DFT results

At the r²SCAN level, monoclinic LiO$_{2}$Y (temp. 600 K) shows a 50% thermal conductivity accumulation frequency at 100 nm grain size of 84 cm^-1 and a 90% thermal conductivity accumulation frequency at 100 nm grain size of 285 cm^-1.

At the r2SCAN+rVV10 level, GePdS$_{3}$ [C2/m] (temp. 600 K) shows a 50% thermal conductivity accumulation frequency at 100 nm grain size of 79 cm^-1 and a 90% thermal conductivity accumulation frequency at 100 nm grain size of 154 cm^-1.

At the r2SCAN+rVV10 level, GeHfS$_{3}$ [Pnma] (temp. 600 K) shows a 50% thermal conductivity accumulation frequency at 100 nm grain size of 63 cm^-1 and a 90% thermal conductivity accumulation frequency at 100 nm grain size of 118 cm^-1.

According to r²SCAN, BiGaNi$_{2}$Zr$_{2}$ [I$\bar{4}$2d] (temp. 300 K) has a 50% thermal conductivity accumulation frequency at 100 nm grain size of 74 cm^-1 and a 90% thermal conductivity accumulation frequency at 100 nm grain size of 157 cm^-1.

At the r²SCAN level, Ba$_{3}$O$_{9}$Rh$_{2}$ [R$\bar{3}$c] (temp. 300 K) shows a 50% thermal conductivity accumulation frequency at 100 nm grain size of 57 cm^-1 and a 90% thermal conductivity accumulation frequency at 100 nm grain size of 228 cm^-1.

According to r2SCAN+U, MnO$_{6}$Y$_{2}$Zn [P2$_{1}$/c] (temp. 300 K) has a 50% thermal conductivity accumulation frequency at 100 nm grain size of 84 cm^-1 and a 90% thermal conductivity accumulation frequency at 100 nm grain size of 256 cm^-1.

At the r²SCAN level, Hf$_{3}$O$_{8}$Sr$_{2}$ [C2/m] (temp. 300 K) shows a 50% thermal conductivity accumulation frequency at 100 nm grain size of 63 cm^-1 and a 90% thermal conductivity accumulation frequency at 100 nm grain size of 191 cm^-1.

At the r2SCAN+rVV10 level, CuK$_{5}$O$_{2}$Po [P4/mmm] (temp. 300 K) shows a 50% thermal conductivity accumulation frequency at 100 nm grain size of 64 cm^-1 and a 90% thermal conductivity accumulation frequency at 100 nm grain size of 126 cm^-1.

At the r²SCAN level, TbCl2F [C2/c, #15] (at 300 kelvin) shows a 50% thermal conductivity accumulation frequency at 100 nm grain size of 62 cm^-1 and a 90% thermal conductivity accumulation frequency at 100 nm grain size of 199 cm^-1.

At the r²SCAN level, Cs$_{4}$Cu$_{3}$F$_{10}$ [C2] (temp. 300 K) shows a 50% thermal conductivity accumulation frequency at 100 nm grain size of 31 cm^-1 and a 90% thermal conductivity accumulation frequency at 100 nm grain size of 86 cm^-1.

At the r2SCAN+U level, AlCrO$_{8}$W$_{2}$ [P2/c] (temp. 300 K) shows a 50% thermal conductivity accumulation frequency at 100 nm grain size of 91 cm^-1 and a 90% thermal conductivity accumulation frequency at 100 nm grain size of 297 cm^-1.

At the r²SCAN level, CaO$_{6}$PdSe [P312] (temp. 300 K) shows a 50% thermal conductivity accumulation frequency at 100 nm grain size of 111 cm^-1 and a 90% thermal conductivity accumulation frequency at 100 nm grain size of 238 cm^-1.

At the r2SCAN+U level, LuMnO3 [Pnma] (at 600 K) shows a 50% thermal conductivity accumulation frequency at 100 nm grain size of 78 cm^-1 and a 90% thermal conductivity accumulation frequency at 100 nm grain size of 470 cm^-1.

At the r²SCAN level, cupric selenate [Pnma] (temp. 300 K) shows a 50% thermal conductivity accumulation frequency at 100 nm grain size of 69 cm^-1 and a 90% thermal conductivity accumulation frequency at 100 nm grain size of 220 cm^-1.

According to r²SCAN, NaHoP2O7 [P21/c] (at 300 K) has a 50% thermal conductivity accumulation frequency at 100 nm grain size of 49 cm^-1 and a 90% thermal conductivity accumulation frequency at 100 nm grain size of 260 cm^-1.

According to r²SCAN, MgHfWO6 [P42nm] (at 600 K) has a 50% thermal conductivity accumulation frequency at 100 nm grain size of 75 cm^-1 and a 90% thermal conductivity accumulation frequency at 100 nm grain size of 263 cm^-1.

According to r2SCAN+U, AsMgNi$_{2}$O$_{6}$ [P1] (temp. 300 K) has a 50% thermal conductivity accumulation frequency at 100 nm grain size of 118 cm^-1 and a 90% thermal conductivity accumulation frequency at 100 nm grain size of 243 cm^-1.

According to r²SCAN, MgSeO$_{3}$·2H$_{2}$O [P2$_{1}$/c] (temp. 300 K) has a 50% thermal conductivity accumulation frequency at 100 nm grain size of 65 cm^-1 and a 90% thermal conductivity accumulation frequency at 100 nm grain size of 159 cm^-1.

According to r2SCAN+rVV10, P$_{2}$S$_{8}$Sr$_{3}$ [R$\bar{3}$c] (temp. 300 K) has a 50% thermal conductivity accumulation frequency at 100 nm grain size of 39 cm^-1 and a 90% thermal conductivity accumulation frequency at 100 nm grain size of 137 cm^-1.

According to r²SCAN, ordered In$_{0.5}$Ga$_{0.5}$F$_{3}$ [R$\bar{3}$] (temp. 300 K) has a 50% thermal conductivity accumulation frequency at 100 nm grain size of 65 cm^-1 and a 90% thermal conductivity accumulation frequency at 100 nm grain size of 228 cm^-1.

At the r2SCAN+rVV10 level, MgHgSe2 [Pmn21] (at 300 K) shows a 50% thermal conductivity accumulation frequency at 100 nm grain size of 72 cm^-1 and a 90% thermal conductivity accumulation frequency at 100 nm grain size of 97 cm^-1.

At the r2SCAN+U level, MgO$_{2}$V [Fd$\bar{3}$m] (temp. 600 K) shows a 50% thermal conductivity accumulation frequency at 100 nm grain size of 148 cm^-1 and a 90% thermal conductivity accumulation frequency at 100 nm grain size of 350 cm^-1.

According to r²SCAN, ZnInGaS4 [I-4] (at 300 K) has a 50% thermal conductivity accumulation frequency at 100 nm grain size of 53 cm^-1 and a 90% thermal conductivity accumulation frequency at 100 nm grain size of 88 cm^-1.

At the r²SCAN level, Mn$_{2}$Se$_{4}$Si olivine (temp. 300 K) shows a 50% thermal conductivity accumulation frequency at 100 nm grain size of 47 cm^-1 and a 90% thermal conductivity accumulation frequency at 100 nm grain size of 120 cm^-1.

According to r2SCAN+U, MgNiO$_{4}$Si olivine (temp. 300 K) has a 50% thermal conductivity accumulation frequency at 100 nm grain size of 116 cm^-1 and a 90% thermal conductivity accumulation frequency at 100 nm grain size of 263 cm^-1.

According to r²SCAN, AlCr$_{3}$Mg$_{2}$S$_{8}$ [R$\bar{3}$m] (temp. 600 K) has a 50% thermal conductivity accumulation frequency at 100 nm grain size of 88 cm^-1 and a 90% thermal conductivity accumulation frequency at 100 nm grain size of 232 cm^-1.

According to r2SCAN+U, O$_{9}$P$_{2}$SiV [P4/ncc] (temp. 600 K) has a 50% thermal conductivity accumulation frequency at 100 nm grain size of 66 cm^-1 and a 90% thermal conductivity accumulation frequency at 100 nm grain size of 594 cm^-1.

According to r2SCAN+U, BaYCuCoO5 [P4mm] (at 600 K) has a 50% thermal conductivity accumulation frequency at 100 nm grain size of 93 cm^-1 and a 90% thermal conductivity accumulation frequency at 100 nm grain size of 414 cm^-1.

According to r²SCAN, ordered Hg$_{0.25}$Zn$_{0.75}$O [Pmn2$_{1}$] (temp. 300 K) has a 50% thermal conductivity accumulation frequency at 100 nm grain size of 112 cm^-1 and a 90% thermal conductivity accumulation frequency at 100 nm grain size of 184 cm^-1.

At the r²SCAN level, Ca3GeO4Cl2 [Pnma] (at 300 K) shows a 50% thermal conductivity accumulation frequency at 100 nm grain size of 64 cm^-1 and a 90% thermal conductivity accumulation frequency at 100 nm grain size of 285 cm^-1.

According to r²SCAN, ThAgPO [P4/nmm] (at 600 K) (remark: These force constants put the top of the spectrum at 499 cm⁻¹, where frozen waves give 563, so the fit is doubtful) has a 50% thermal conductivity accumulation frequency at 100 nm grain size of 87 cm^-1 and a 90% thermal conductivity accumulation frequency at 100 nm grain size of 350 cm^-1.

At the r2SCAN+U level, Co$_{5}$O$_{8}$Rh [R$\bar{3}$m] (temp. 600 K) shows a 50% thermal conductivity accumulation frequency at 100 nm grain size of 123 cm^-1 and a 90% thermal conductivity accumulation frequency at 100 nm grain size of 302 cm^-1.